Simulation summary

## monoclinic Ca1 Cu2 O6 Sr3 [Cm]
r2SCAN meta-GGA results
average phonon frequency of the Sr atoms: 155 cm⁻¹
average phonon frequency of the Ca atoms: 202 cm⁻¹
average phonon frequency of the Cu atoms: 224 cm⁻¹
average phonon frequency of the O atoms: 358 cm⁻¹

## monoclinic Ge2 Sb1 Se3 [P2₁/m]
r2SCAN+rVV10 results
average phonon frequency of the Ge atoms: 137 cm⁻¹
average phonon frequency of the Sb atoms: 106 cm⁻¹
average phonon frequency of the Se atoms: 130 cm⁻¹

## monoclinic Ga1 Mo1 O6 W1 [Pc]
r2SCAN+U results
average phonon frequency of the Ga atoms: 224 cm⁻¹
average phonon frequency of the W atoms: 179 cm⁻¹
average phonon frequency of the Mo atoms: 243 cm⁻¹
average phonon frequency of the O atoms: 468 cm⁻¹

## RbPrTe4 [P4/nbm]
r2SCAN+rVV10 results
average phonon frequency of the Rb atoms: 71 cm⁻¹
average phonon frequency of the Pr atoms: 106 cm⁻¹
average phonon frequency of the Te atoms: 94 cm⁻¹

## foordite SnNb₂O₆
r2SCAN meta-GGA results
average phonon frequency of the Sn atoms: 114 cm⁻¹
average phonon frequency of the Nb atoms: 250 cm⁻¹
average phonon frequency of the O atoms: 417 cm⁻¹

## triclinic Ga1 P1 S2 Se2 [P1]
r2SCAN+rVV10 results
average phonon frequency of the Ga atoms: 175 cm⁻¹
average phonon frequency of the P atoms: 389 cm⁻¹
average phonon frequency of the Se atoms: 145 cm⁻¹
average phonon frequency of the S atoms: 251 cm⁻¹

## tetragonal Bi2 Cl1 O4 Tb1 [P4/mmm]
r2SCAN meta-GGA results
average phonon frequency of the Tb atoms: 132 cm⁻¹
average phonon frequency of the Bi atoms: 115 cm⁻¹
average phonon frequency of the O atoms: 397 cm⁻¹
average phonon frequency of the Cl atoms: 116 cm⁻¹